Compound  Space group  System  Method  Defect formation energy [eV]
ZnPbTi4N2  P-6m2  neutral Ti vacancy (site 1 of 2), 32-atom cell, from the pure elements  r²SCAN+rVV10  3.53
Pd6CuZn2  Fmmm  H_i^0, 27-atom host supercell, chemical potentials taken from the elemental phases  r2SCAN meta-GGA  -0.15